Simulation summary

| Compound | Symmetry | Method | CIE 1976 lightness | a* value | Colour coordinate b* | CIELAB chroma C* |
|---|---|---|---|---|---|---|
| cubic ScCu$_{3}$Ba$_{4}$O$_{9}$ | Pm$\bar{3}$n, #223 | DFT-r2SCAN | 35 | 2 | -8 | 9 |
| Ti3Sn | Pmmn | DFT-r2SCAN | 77 | 1 | 1 | 2 |
| ErCo4B | P6/mmm | DFT-r2SCAN | 81 | 1 | 5 | 5 |
| tetragonal Mo$_{3}$Nb$_{2}$ | P4/mmm, #123 | DFT-r2SCAN | 80 | 1 | 0.00 | 1 |
| orthorhombic RhRuLaB$_{2}$ | F222, #22 | DFT-r2SCAN | 75 | -2 | 0.00 | 2 |
| hexagonal ZnAg$_{2}$ | P$\bar{6}$2m, #189 | DFT-r2SCAN | 91 | -2 | 0.00 | 2 |
| orthorhombic ZnMg$_{5}$ | Amm2, #38 | DFT-r2SCAN | 96 | 0.00 | 0.00 | 0.00 |
| cubic MoW$_{2}$Nb | F$\bar{4}$3m, #216 | DFT-r2SCAN | 79 | 2 | 0.00 | 2 |
| Cu3Au-type AuAg$_{3}$ | - | DFT-r2SCAN | 96 | -1 | 14 | 14 |
| monoclinic AlPtLa$_{4}$ | P2$_{1}$/m, #11 | DFT-r2SCAN | 84 | -2 | 6 | 7 |
| La3Ga2Si2 | C2/m | DFT-r2SCAN | 76 | 0.00 | 0.00 | 0.00 |
| orthorhombic AlZn$_{5}$Mg$_{6}$ | Cmmm, #65 | DFT-r2SCAN | 90 | 2 | -4 | 5 |
| LaCu2Al2 | I4/mmm | DFT-r2SCAN | 79 | -3 | -1 | 3 |
| orthorhombic Cr$_{2}$NbB$_{4}$ | Immm, #71 | DFT-r2SCAN | 78 | -1 | 6 | 6 |
| tetragonal Sn$_{4}$BiTe$_{3}$ | I4/mmm, #139 | r²SCAN+rVV10 | 89 | 1 | -3 | 3 |
| VB | Pnma | DFT-r2SCAN | 77 | 1 | 1 | 2 |
| Mg2Ru5B4 | Pbam | DFT-r2SCAN | 75 | 2 | 1 | 2 |
| hexagonal ZnRh$_{6}$P$_{4}$ | P$\bar{6}$m2, #187 | DFT-r2SCAN | 74 | 1 | -2 | 2 |
| orthorhombic HgCs$_{2}$Cl | Cmcm, #63 | r²SCAN+rVV10 | 40 | 15 | 16 | 22 |
| orthorhombic Co$_{2}$CrTi$_{3}$ | Cmmm, #65 | DFT-r2SCAN | 77 | 1 | -2 | 2 |
| orthorhombic Ag$_{5}$Se$_{2}$S | Imm2, #44 | DFT-r2SCAN | 57 | -4 | 1 | 4 |
| Ti3Cu2 | I4/mmm | DFT-r2SCAN | 79 | 4 | 1 | 4 |
| LaNb2Os2 | I4/mmm | DFT-r2SCAN | 77 | -3 | 6 | 7 |
| tetragonal GaMg$_{3}$Sr$_{4}$ | P4/mmm, #123 | DFT-r2SCAN | 82 | -5 | 3 | 6 |